DFT results

KBiS in R-3m / optB86b-vdW / unit cell volume (hexagonal axes) 651.1 Å³ / number of atoms in the cell 18
MnAlB in Cmcm / DFT (PBE) / unit cell volume 123.0 Å³ / number of atoms in the cell 12 / volume per atom 10.25 Å³
SnPbSeTe in Pmm2 / DFT-LDA / cell volume 117.9 Å³ / number of atoms in the cell 4 / volume per atom 29.47 Å³
vacancy-ordered double perovskite Cs2SnCl6 / DFT (r2SCAN) / unit cell volume 1148 Å³ / number of formula units Z 4
Th2N2S in P-3m1 / r²SCAN+rVV10 / volume of the conventional unit cell (Z = 1) 96.25 Å³
LuAu2 in P6/mmm / vdW-DF-cx / unit cell volume 60.12 Å³ / number of formula units Z 1 / volume per atom 20.04 Å³
InMoN2 in P42/mmc / DFT (r2SCAN) / volume of the conventional unit cell 129.5 Å³ / number of formula units Z 2 / volume per atom 16.19 Å³
Sr2AuP in Fm-3m / PET-MAD-S 1.6 (machine-learned potential) / unit-cell volume (Z = 4) 421.9 Å³ / volume per atom 26.37 Å³
Sc3Si5 in P-62m / DFT (PBEsol) / cell volume (8 atoms) 130.4 Å³ / volume per atom 16.30 Å³
Hf3V2In in Cmmm / DFT (PBEsol) / unit cell volume 223.2 Å³ / number of formula units Z 2 / volume per atom 18.60 Å³
Y3Sc2InN6 in Cmmm / DFT (PBEsol) / unit cell volume (24 atoms) 313.8 Å³
PdSn in P63/mmc / rSCAN / unit cell volume (Z = 2) 80.57 Å³
BaNbMo2Te3 in P21/m / DFT (r2SCAN) / unit cell volume 381.1 Å³ / number of formula units Z 2 / volume per atom 27.22 Å³
Ba2Sn2S5O in I4/mmm / AM05 / volume of the conventional unit cell 476.1 Å³ / number of formula units Z 2 / volume per atom 23.80 Å³
CdSiBi2 in I-42d / DFT (PBEsol) / volume of the conventional unit cell (16 atoms) 528.2 Å³ / volume per atom 33.02 Å³
AgPO3 in R3m / SevenNet-l3i5 (machine-learned potential) / volume of the unit cell (hexagonal axes, 15 atoms) 220.9 Å³ / volume per atom 14.73 Å³
ZnSiN2 in R-3m / SevenNet-0 (machine-learned potential) / conventional cell volume (hexagonal axes, Z = 3) 105.4 Å³ / volume per atom 8.784 Å³
Ba2SnSb2 in Immm / DFT (PBEsol) / conventional cell volume (10 atoms) 345.9 Å³ / volume per atom 34.59 Å³
1T-RhTe2 in P-3m1 / vdW-DF-cx / unit cell volume (3 atoms) 70.77 Å³ / volume per atom 23.59 Å³
NiBe2 in Pnma / DFT (r2SCAN) / conventional cell volume 101.3 Å³ / number of formula units Z 4
ordered Ta0.75Nb0.25C in Pmmm / DFT (PBEsol) / unit cell volume (8 atoms) 87.63 Å³
Zr12MnAu3 in Fm-3 / DFT (PBEsol) / cell volume 1281 Å³ / number of atoms in the cell 64
Sc12Co2Ru2IrSn in Immm / DFT (r2SCAN) / volume of the conventional unit cell (36 atoms) 722.5 Å³
Ag2FeO4 in Fddd / DFT (PBE) / cell volume (56 atoms) 791.3 Å³